{"formula": "tetragonal Zn2TiO4", "sg": "P4_322, no. 95", "xc": "Meep, on r2SCAN with the gap of HSE06", "efficiency of a flat lens's zone at 633 nm [%]": 34.5}
{"formula": "orthorhombic SnS2", "sg": "Fdd2, no. 43", "xc": "Meep, on r2SCAN with the gap of HSE06", "efficiency of a flat lens's zone at 633 nm [%]": 47.8}
{"formula": "cubic Mg2Ge3O8", "sg": "P4_332, no. 212", "xc": "Meep, on r2SCAN+rVV10 with the gap of HSE06", "efficiency of a flat lens's zone at 633 nm [%]": 15.5}